DFT results

| compound | space group | case | functional | result |
|---|---|---|---|---|
| Cu2InGaTe4 | I-4 | (110) surface, ending in CuInTe2 over Te, from the bulk band edges | r2SCAN+rVV10 | surface ionization energy 4.78 eV |
| YAl2Ga2N5 | R3m | - | LDA | volume 11.9 Å³/atom |
| SO₂ | Aea2, No. 41 | at 1.5 GPa | HSE12s | calculated band gap 4.35 eV |
| Mg₂HfPt₉ | P4/mmm, No. 123 | - | r²SCAN | colour CIELAB (L*) 82; colour CIELAB (a*) -2; colour CIELAB (b*) -8; colour CIELAB (C*) 8 |